Compound	Symmetry	Method	Remark	Net magnetic moment per formula unit [μB]
InZrSe2S	P-3m1	r²SCAN+D3	-	0.00
SnMn2S6	C2/m	DFT (LDA)	other calculations of this phase find no net moment	5.95
SnCa3H	Pm-3m	DFT (r2SCAN)	-	0.00
zircon-type thulium orthovanadate	-	DFT (r2SCAN)	4f moments left out	0.00
MnPt5	Cmmm	MGGAC	-	5.48
Ni4PdPt	F-43m	WC	-	3.09
NdMg2Pt3In3	Amm2	DFT (r2SCAN)	4f moments left out	0.00
half-Heusler BiNiMg	-	DFT (r2SCAN)	-	0.00
In6NiCoPd4	I4/mmm	hybrid DFT (HSE06)	another spin order may be lower	1.83
CdNiCs6O2	P-6m2	DFT-PBEsol	another spin order may be lower	0.94
ZnGaCrO4	Imma	r²SCAN+U	-	0.00
Co4Sn	R-3m	TM	-	6.57
YOsP	Pnma	DFT (r2SCAN)	-	0.00
CaMg4Zn	Pmma	DFT (r2SCAN)	-	0.00
Gd3Co2Ge7	Cmmm	DFT (r2SCAN)	-	0.00
CdSnP2	Pmc21	DFT (LDA)	-	0.00
Al2GaFe3	P4/mmm	vdW-DF-cx	other calculations of this phase find no net moment	2.09
Ti3GeO8	P2	hybrid DFT (HSE06)	-	0.00
VMnCsCl6	P312	DFT-PBEsol	another spin order may be lower	7.00
Cr3TeCl7	P3m1	r²SCAN+rVV10	-	0.00
FeNb2	I4/mmm	DFT (r2SCAN)	-	0.85
Ga2Mn2Sm	I4/mmm	PBEsol+U	not the ground state	10.98
TlTiZrC	P-3m1	DFT (r2SCAN)	-	0.00
Ni2Sc3Li3Ge3	P3m1	DFT-PBE	-	0.00